Boltzmann equation in r²SCAN, with Nd's mass set to 45 predicts that NdHfSbO6 [P312] (temperature: 300, grain: 20, mass of: Nd, mass: 45.0) has an average lattice thermal conductivity at 300 K for a grain size of 20 nm (BTE, r2SCAN, atomic mass of one element modified) of 3.12 W/m·K.